First-principles data

## La2Sc3Rh2 (C2/m)
r2SCAN meta-GGA results
volume: 24 Å³ per atom

## TaMoAsP (Imm2)
PET-OMat-S (machine-learned potential) results
volume: 16 Å³ per atom

## WTa (Cmm2)
r2SCAN meta-GGA results
volume: 17 Å³ per atom

## Nb3Ru5Ni4 (Pmmm), -2% (100) biaxial strain
DFT (PBEsol) results
volume: 13 Å³ per atom